Simulation summary

| Formula | Space group | System | Functional | Remark | Result |
|---|---|---|---|---|---|
| B4C | No. 8 | phosphorus incorporated on the carbon sublattice, Wyckoff site 2a, (x, y, z) = (0.2, 0, 0.99), atomic chemical potentials minimizing the defect formation energy | r²SCAN with HSE06 band edges | - | defect formation energy of the +1 charge state for EF at the valence band edge 0.63 eV; defect formation energy of the 0 charge state for EF at the valence band edge 3.88 eV; defect formation energy of the -1 charge state for EF at the valence band edge 6.79 eV; defect formation energy of the -2 charge state for EF at the valence band edge 11.04 eV; defect formation energy of the -3 charge state for EF at the valence band edge 14.88 eV |
| potassium lithium aluminum phosphide (K2LiAlP2) | No. 72 | native phosphorus interstitial, at the defect's most favorable μ limit | r²SCAN with HSE06 band edges | - | defect formation energy of the +2 charge state for EF at the valence band edge 1.10 eV; defect formation energy of the +1 charge state for EF at the valence band edge 1.14 eV; defect formation energy of the 0 charge state for EF at the valence band edge 1.97 eV; defect formation energy of the -1 charge state for EF at the valence band edge 3.31 eV |
| stannite-type Cu2ZnGeSe4 | - | interstitial hydrogen, at the defect's most favorable μ limit | r²SCAN with HSE06 band edges | - | defect formation energy of the +1 charge state for EF at the valence band edge 1.27 eV; defect formation energy of the 0 charge state for EF at the valence band edge 2.07 eV; defect formation energy of the -1 charge state for EF at the valence band edge 2.91 eV |
| SrTiO3 | Imma | Ti on Sr's site, in the growth that favours it most | r²SCAN with HSE06 band edges | further charges may be stable; By its imaginary polar vibration the perfect crystal would distort at 0 K, and these numbers are for the undistorted form | defect formation energy of the +2 charge state for EF at the valence band edge -4.37 eV; defect formation energy of the +1 charge state for EF at the valence band edge -1.78 eV |
| hexagonal Rb3Sb | P63/mmc | interstitial H, in the growth that favours it most | r²SCAN+rVV10 with HSE06 band edges | further charges may be stable | defect formation energy of the +1 charge state for EF at the valence band edge 0.44 eV; defect formation energy of the -1 charge state for EF at the valence band edge 1.54 eV |
| chalcopyrite CuBSe2 | - | silicon incorporated on the boron sublattice, at the defect's most favorable μ limit | r²SCAN with HSE06 band edges | - | defect formation energy of the +1 charge state for EF at the valence band edge 0.56 eV; defect formation energy of the 0 charge state for EF at the valence band edge 2.45 eV; defect formation energy of the -1 charge state for EF at the valence band edge 3.76 eV; defect formation energy of the -2 charge state for EF at the valence band edge 6.62 eV; defect formation energy of the -3 charge state for EF at the valence band edge 9.19 eV |
| calcite-type InBO3 | No. 167 | erbium incorporated on the indium sublattice, at the defect's most favorable μ limit | r²SCAN with HSE06 band edges | - | defect formation energy of the 0 charge state for EF at the valence band edge 0.23 eV |
| sulvanite-type Cu3VTe4 | No. 215 | tellurium vacancy, at the defect's most favorable μ limit | r²SCAN+rVV10 with HSE06 band edges | - | defect formation energy of the +1 charge state for EF at the valence band edge 2.38 eV; defect formation energy of the 0 charge state for EF at the valence band edge 3.02 eV |
| In2Te2Se | No. 9 | nitrogen incorporated on the tellurium sublattice, Wyckoff site 4a, (x, y, z) = (0.15, 0.28, 0.9), atomic chemical potentials minimizing the defect formation energy | r²SCAN+rVV10 with HSE06 band edges | further charges may be stable | defect formation energy of the 0 charge state for EF at the valence band edge 3.36 eV; defect formation energy of the -1 charge state for EF at the valence band edge 3.60 eV |
| Ga4GeSb2Te | No. 121 | germanium antisite on the antimony site, at the defect's most favorable μ limit | r²SCAN+rVV10 with HSE06 band edges | - | defect formation energy of the 0 charge state for EF at the valence band edge 0.35 eV; defect formation energy of the -1 charge state for EF at the valence band edge 0.37 eV |
| MgCdGe2As4 | No. 82 | aluminum incorporated on the germanium sublattice, 2b site (0, 0, 0.5), under growth conditions most favorable to the defect | r²SCAN+rVV10 with HSE06 band edges | - | defect formation energy of the 0 charge state for EF at the valence band edge 0.86 eV; defect formation energy of the -1 charge state for EF at the valence band edge 0.89 eV |
| Ag2MgSnS4 | P-42m | Sr on Ag's site, in the growth that favours it most | r²SCAN with HSE06 band edges | further charges may be stable | defect formation energy of the +1 charge state for EF at the valence band edge 0.25 eV |
| stannite Cu2ZnGeS4 | No. 121 | zinc antisite on the copper site, at the defect's most favorable μ limit | r²SCAN with HSE06 band edges | further charges may be stable | defect formation energy of the +1 charge state for EF at the valence band edge -0.23 eV |
| Na2LuMoO4(PO4) | Ibca | Mg on Lu's site, in the growth that favours it most | r²SCAN with HSE06 band edges | further charges may be stable | defect formation energy of the 0 charge state for EF at the valence band edge 1.36 eV; defect formation energy of the -1 charge state for EF at the valence band edge 3.40 eV |
| Ruddlesden-Popper Sr2HfO4 | I4/mmm | Hf on Sr's site, in the growth that favours it most | r²SCAN with HSE06 band edges | further charges may be stable; The perfect crystal gains by a distortion that a defect or a carrier set off in another calculation, so it is probably unstable at 0 K, and these numbers are for the undistorted form; From another starting structure this defect rearranged the whole cell, so a lower form exists, its energies are upper limits, and its levels may be wrong | defect formation energy of the +2 charge state for EF at the valence band edge -5.99 eV; defect formation energy of the 0 charge state for EF at the valence band edge 2.66 eV |
| magnesium cadmium selenide (Mg2CdSe3) | No. 9 | selenium vacancy, Wyckoff site 4a, (x, y, z) = (0.37, 0.09, 0.12), atomic chemical potentials minimizing the defect formation energy | r²SCAN+rVV10 with HSE06 band edges | - | defect formation energy of the +2 charge state for EF at the valence band edge -0.77 eV; defect formation energy of the +1 charge state for EF at the valence band edge 0.99 eV; defect formation energy of the 0 charge state for EF at the valence band edge 2.02 eV; defect formation energy of the -1 charge state for EF at the valence band edge 5.01 eV; defect formation energy of the -2 charge state for EF at the valence band edge 8.23 eV |
| cesium holmium cadmium telluride (CsHoCdTe3) | No. 63 | cesium vacancy, at the defect's most favorable μ limit | r²SCAN+rVV10 with HSE06 band edges | - | defect formation energy of the 0 charge state for EF at the valence band edge 1.19 eV; defect formation energy of the -1 charge state for EF at the valence band edge 1.23 eV |
| luzonite-type In3GaAs4 | No. 215 | gallium vacancy, at the defect's most favorable μ limit | r²SCAN+rVV10 with HSE06 band edges | further charges may be stable | defect formation energy of the +3 charge state for EF at the valence band edge 2.14 eV; defect formation energy of the +2 charge state for EF at the valence band edge 2.34 eV; defect formation energy of the +1 charge state for EF at the valence band edge 1.98 eV; defect formation energy of the -1 charge state for EF at the valence band edge 3.46 eV; defect formation energy of the -2 charge state for EF at the valence band edge 3.78 eV; defect formation energy of the -3 charge state for EF at the valence band edge 4.10 eV |
| zinc titanium oxide (Zn2TiO4) | No. 95 | lithium incorporated on the zinc sublattice, Wyckoff site 4a, (x, y, z) = (0, 0.24, 0), atomic chemical potentials minimizing the defect formation energy | r²SCAN with HSE06 band edges | further charges may be stable | defect formation energy of the +1 charge state for EF at the valence band edge 2.28 eV; defect formation energy of the 0 charge state for EF at the valence band edge 1.47 eV; defect formation energy of the -1 charge state for EF at the valence band edge 2.16 eV |
| Sb2Te2S | No. 166 | fluorine incorporated on the tellurium sublattice, at the defect's most favorable μ limit | r²SCAN+rVV10 with HSE06 band edges | - | defect formation energy of the +1 charge state for EF at the valence band edge 0.75 eV; defect formation energy of the 0 charge state for EF at the valence band edge 1.20 eV; defect formation energy of the -1 charge state for EF at the valence band edge 1.77 eV |
| Zn2TeSe | No. 156 | zinc vacancy, Wyckoff site 1a, (x, y, z) = (0, 0, 0), atomic chemical potentials minimizing the defect formation energy | r²SCAN+rVV10 with HSE06 band edges | further charges may be stable | defect formation energy of the -2 charge state for EF at the valence band edge 2.26 eV |
| BaAg2MgV2O8 | No. 147 | silver vacancy, chemical potentials set by the host's decomposition products | r²SCAN with HSE06 band edges | further charges may be stable | defect formation energy of the +1 charge state for EF at the valence band edge 2.17 eV; defect formation energy of the 0 charge state for EF at the valence band edge 1.21 eV; defect formation energy of the -1 charge state for EF at the valence band edge 2.14 eV |
| AgCu2NbSe4 | P-42m | Cu vacancy, in the growth that favours it most | r²SCAN+rVV10 with HSE06 band edges | - | defect formation energy of the 0 charge state for EF at the valence band edge 1.14 eV; defect formation energy of the -1 charge state for EF at the valence band edge 1.31 eV |
| pyrochlore Y2Ge2O7 | No. 227 | nitrogen incorporated on the oxygen sublattice, at (0.42, 0.12, 0.12), Wyckoff 48f, defect E_form minimized over allowed chemical potentials | r²SCAN with HSE06 band edges | further charges may be stable | defect formation energy of the +1 charge state for EF at the valence band edge 1.63 eV; defect formation energy of the 0 charge state for EF at the valence band edge 2.96 eV; defect formation energy of the -1 charge state for EF at the valence band edge 5.34 eV |